Pt₂IrO₆ (C2/m, No. 12), at a temperature of 300 K
functional: r2SCAN+rVV10
frequency at which the normalised accumulated lattice thermal conductivity reaches 50%: 118 cm^-1
frequency at which the normalised accumulated lattice thermal conductivity reaches 90%: 205 cm^-1

Y₂Rh₄Ga₃ (Cmce, No. 64)
functional: DFT (r2SCAN)
average volume per atom: 17.0 Å^3/atom

LuSc3C2F4 (Cm)
functional: r2SCAN+D3(BJ)
density: 5.086 g cm⁻³
average nearest-neighbor distance ⟨d_NN⟩: 2.221 angstrom
cell length a: 14.26 angstrom
unit-cell parameter b: 3.307 angstrom
cell length c: 5.724 angstrom
β (conventional cell): 97.65 degrees

Cu4ZnAl (C2/m), Ga substituting for Zn, 1 in 6
functional: hybrid DFT (HSE06)
remark: doubtful
near-Fermi-level density of states (DOS, window half-width ≈ 0.4 eV): 0.218 states/eV per atom

Ag2RuCl6 (P-1)
functional: r2SCAN+rVV10
electron effective mass along a direction 11° from [101̄]: 1.4 m0
m_e* at 6° from b: 2.5 m0
electron effective mass along a direction 2° from [11̄1]: 3.8 m0

Ag4TeSe2 (P1)
functional: hybrid DFT (HSE06)
computed minimum direct energy gap: 1.03 eV
computed band gap with SOC: 0.84 eV
computed lowest direct bandgap including spin-orbit interaction: 0.97 eV

Ni3InAs (Pmmn)
functional: DFT (r2SCAN)
bare Drude plasma energy: 4.31 eV
lowest of the three principal unscreened plasma energies: 2.94 eV
lowest plasmon energy: 16.00 eV
plasmonic FOM (−Re ε/Im ε) at 633 nm: 0.13
total solar absorptance of an opaque surface: 42 %
light transmittance τ_v of a 10 nm layer: 32 %

vaterite-type YBO3 (C2/c)
functional: DFT (r2SCAN)
elastic constant C46: 1.6 GPa

Ta₃NbC₄ (Pm3̄m, No. 221)
functional: DFT (r2SCAN)
net magnetic moment μ: 0.00 μB per atom

LaAgIn₆ (Cmmm, No. 65)
functional: DFT (r2SCAN)
formation energy: -0.24 eV atom⁻¹

MgV₂S₃ (R3̄c, No. 167), double counting: following, bands: pbesol, kelvin: 600
functional: PBEsol+DMFT at 600 K
share of the density of states projected onto magnetic ions at the poorer gap edge in dynamical mean-field theory (0 if there is no gap or a wide band sets it): 83 %

MgAl(HPO4)(PO4)·2H2O (P21)
functional: DFT (r2SCAN)
computed minimum direct energy gap: 6.09 eV

MoAl8 (I4/mmm)
functional: r2SCAN+D3(BJ)
average volume per atom: 15.3 Å^3/atom

Ca4NF5 (Immm)
functional: DFT (r2SCAN)
bulk modulus divided by modulus of rigidity: 1.71
longitudinal elastic wave velocity (v_l): 6.56 km s⁻¹
v_t: 3.76 km s⁻¹
mean acoustic wave velocity: 4.18 km s⁻¹
Debye temperature: 505 K
lower limit of lattice thermal conductivity: 1.3 W/m-K

Hf₆NiGa₂ (P6̄2m, No. 189), -0.5% uniaxial strain parallel to [0001]
functional: DFT-PBEsol
near-Fermi-level density of states (DOS, window half-width ≈ 0.2 eV): 1.020 states/eV per atom
stress along the uniaxial loading direction (positive for tension): -0.832 GPa

SrZnSi (P63/mmc)
functional: DFT (LDA)
density: 4.48 g cm⁻³
energy relative to the most stable decomposition products: 10 meV atom⁻¹
total DOS at the Fermi energy: 0.33 per eV per atom
measured: SrZnSi (Ni2In type, P63/mmc): density 4.13 g/cm³ (direct density measurement)

LiUPuSe4 (Imma)
functional: r2SCAN+rVV10
formation energy: -1.61 eV atom⁻¹

SnTaO₃ (C2, No. 5), -0.8% (100) biaxial strain
functional: DFT (r2SCAN)
maximum distance from Ta to its first-shell neighbors: 2.019 angstrom
lattice strain perpendicular to the (100) planes: 0.632 %

V5Al3 (I4/mmm), (100) surface, 5.5 Å film
functional: DFT (r2SCAN)
surface formation energy: 2.19 J m-2

Y2RhAl3 (R-3m)
functional: DFT (r2SCAN)
Y-site V_zz: 3.63 ×10²¹ V/m²
electric field gradient asymmetry η at the yttrium nucleus: 0.00
Rh-site V_zz: 2.47 ×10²¹ V/m²
electric field gradient asymmetry η at the rhodium nucleus: 0.00
Al-site V_zz: -1.28 ×10²¹ V/m²
electric field gradient asymmetry η at the aluminum nucleus: 0.90

Pd₂PtSn₂ (Cmc2₁, No. 36)
functional: DFT (r2SCAN)
electron occupation of the 5p subshell per tin atom: 2.6
band center ε_5p − E_F of occupied Sn states: -3.97 eV

HgCr₂O₄ (Fd3̄m, No. 227), (210) slab
functional: r2SCAN+U
surface formation energy: 1.53 J m-2

Li3VO4 (Pmn21), at 300 K
functional: DFT (r2SCAN)
frequency at which the normalised accumulated lattice thermal conductivity reaches 50%: 92 cm^-1
frequency at which the normalised accumulated lattice thermal conductivity reaches 90%: 216 cm^-1

GaTe₀.₁₁₄Se₀.₈₈₆ (P6₃/mmc, No. 194), configurationally random alloy
functional: hybrid DFT (HSE06)
computed band gap with SOC: 1.78 eV
computed bowing constant of the band gap: 0.27 eV

Pd3Se2 (R32), (01-12) surface, ending in half a plane of Pd over Pd and 2 Se
functional: DFT (r2SCAN)
E_vac − E_F: 5.03 eV

SrSnS₂ (Cm, No. 8)
functional: MN15-L
computed E_g (direct): 0.503 eV

BaAu₂SiTe₄ (I222, No. 23), (011) slab, top layer half a plane of Ba, then Te, from the bulk band edges
functional: hybrid DFT (HSE06)
valence band maximum below the vacuum level: 3.64 eV

MgV₂Ir₃Sb₃ (Cc, No. 9)
functional: DFT (r2SCAN)
CBM effective mass: 1.10 m0

VRh (P4/mmm), +3.38% shear strain between [110] and [001]
functional: GW (G0W0@PBEsol)
computed band-gap energy: 0.00 eV

Pd₃Ga (Pm3̄m, No. 221)
functional: PET-MAD-S 1.6 (machine-learned potential)
average volume per atom: 14.6 Å^3/atom

Sc3.75Al0.25C3 (I-43d), random alloy
functional: DFT (r2SCAN)
formation energy: -0.60 eV atom⁻¹

LiPaF₆ (R3̄, No. 148)
functional: DFT (r2SCAN)
Li-site V_zz: -0.008 ×10²¹ V/m²
electric field gradient asymmetry η at the lithium nucleus: 0.00
magnitude of the Li quadrupole coupling constant: 0.0081 MHz
Li NQR frequency ν_NQR (highest line): 0.0041 MHz
Pa-site V_zz: -2.22 ×10²¹ V/m²
electric field gradient asymmetry η at the protactinium nucleus: 0.00